First-principles data

- HfZrIr2Co2In2 (P-4m2), -2.4% biaxial strain in the (001) plane: PBEsol+DMFT coefficient of the T-linear term in the electronic heat capacity 35.976 mJ/(mol K²)
- Al$_{0.52}$B$_{0.25}$Si$_{0.23}$O$_{1.615}$ glass: r2SCAN+rVV10 (remark: a learned potential made the glass) vibrational entropy at room temperature 1.62 k_B per atom, ZPVE 104 meV atom⁻¹